{"compound": "cubic HfZrMnIr", "space_group": "F-43m", "method": "DFT-r2SCAN", "electron occupation of the 5d subshell per hafnium atom": 3.0, "centroid of the occupied Hf 5d PDOS (E_F = 0) [eV]": -2.99, "electron occupation of the 4d subshell per zirconium atom": 3.1, "centroid of the occupied Zr 4d PDOS (E_F = 0) [eV]": -3.00, "electron occupation of the 3d subshell per manganese atom": 6.0, "centroid of the occupied Mn 3d PDOS (E_F = 0) [eV]": -1.45}